r2SCAN+rVV10 run on CsVI3 in Pm-3m finished: energy of formation = -1.17 eV/atom
r2SCAN+rVV10 run on InSCl in R3m finished: energy of formation = -1.07 eV/atom
r2SCAN run on GeCl4 in I-43m finished: energy of formation = -1.08 eV/atom
PET-OMat-S (machine-learned potential) run on ordered Mo0.5W0.5Si2 in Cmmm finished: energy of formation = -0.41 eV/atom
PBE run on Cu2SiTe3 in Cc finished: energy of formation = -0.07 eV/atom
HSE06 run on LuInSe2 in R-3m finished: energy of formation = -1.40 eV/atom
r2SCAN run on Ti3Nb in Cmcm finished: energy of formation = 0.06 eV/atom
r2SCAN+rVV10 run on LiGeSbTe3 in P3_1 finished: energy of formation = -0.35 eV/atom
r2SCAN+rVV10 run on NaMgSb in F-43m finished: energy of formation = -0.57 eV/atom
r2SCAN run on BaSrMn2As4 in Amm2 finished: energy of formation = -0.96 eV/atom
HSE06 run on Rb2Pt3O4 in Fmmm finished: energy of formation = -0.75 eV/atom
PBE run on PtSnTe in P2_13 finished: energy of formation = -0.50 eV/atom
r2SCAN run on Na7Te2F3 in P4/mmm finished: energy of formation = -2.01 eV/atom
r2SCAN+U run on Li2VO3 in C2/c finished: energy of formation = -2.48 eV/atom
PBEsol run on TaAl3 in P4/mmm finished: energy of formation = -0.10 eV/atom; vs measured: TaAl3 (I4/mmm): formation enthalpy -26.1 kcal/mol, or -0.283 eV/atom (298 K)
r2SCAN run on SrZrO3 in Pnma finished: energy of formation = -3.59 eV/atom; vs measured: formation enthalpy -1767.3 kJ/mol, or -3.6634 eV/atom (298 K)
HSEsol run on ordered Cs0.8Rb0.2Br in P4/mmm finished: energy of formation = -1.91 eV/atom
PBE run on orthorhombic gersdorffite (NiAsS) finished: energy of formation = -0.33 eV/atom
PBEsol run on Mg2PdAg in Fm-3m finished: energy of formation = -0.47 eV/atom
r2SCAN run on K2BeSiS4 in C2 finished: energy of formation = -1.27 eV/atom
LDA run on Al3P2As in Imm2 (remark: doubtful: it includes the strain energy of another functional's geometry) finished: energy of formation = -0.56 eV/atom
PBE run on SrTl3 in Pm-3m finished: energy of formation = -0.25 eV/atom
r2SCAN run on Sr3Sn4Se7 in C2 finished: energy of formation = -1.24 eV/atom
LDA run on w-BN (remark: doubtful: it includes the strain energy of another functional's geometry) finished: energy of formation = -1.62 eV/atom; vs measured: formation enthalpy -262 kJ/mol (w-BN (wurtzitic), 298 K, derived from measured w-BN to h-BN transformation enthalpy, differential scanning calorimetry)
r2SCAN run on AgAl in P4/nmm finished: energy of formation = 0.00 eV/atom
vdW-DF-cx run on Si5Sn in R32 finished: energy of formation = 0.40 eV/atom
PBE run on TaNiP in P-62m finished: energy of formation = -0.72 eV/atom
r2SCAN+rVV10 run on BaCuScTe3 in Cmcm finished: energy of formation = -1.37 eV/atom
SevenNet-l3i5 (machine-learned potential) run on CaGaN in P4/nmm finished: energy of formation = -0.75 eV/atom
r2SCAN run on Nb3B2S2 in P-6m2 finished: energy of formation = -0.94 eV/atom
r2SCAN run on Sc2Rh7Zn7 in R-3m finished: energy of formation = -0.61 eV/atom
r2SCAN+rVV10 run on CsNaZrI6 in P312 finished: energy of formation = -1.28 eV/atom